First-principles data

Compound & Space group & System & Functional & Result \\
\hline
Au$_2$SnSb & R3m, #160 & (11$\bar{2}$0) surface, t$_{film}$ = 6.2 Å & r2SCAN & density of states within about 0.2 eV of the Fermi level 0.459 states/eV per atom \\
Sr$_2$MgPd$_4$Bi$_3$ & P$\bar{4}$m2, #115 & - & r²SCAN+rVV10 & wavelength (dip in reflectance) 440 nm; reflectance (dip in reflectance) 31 % \\
Sr$_2$ZnSb$_2$ & Cmc2$_1$, #36 & - & r²SCAN and r²SCAN+rVV10 & refractive indices for light polarised (along a) 3.258; refractive indices for light polarised (along b) 3.147; refractive indices for light polarised (along c) 3.200 \\
CrRh$_5$Pt$_2$ & I4/mmm, #139 & - & r2SCAN & colour CIELAB (L*) 90; colour CIELAB (a*) 1; colour CIELAB (b*) 2; colour CIELAB (C*) 2 \\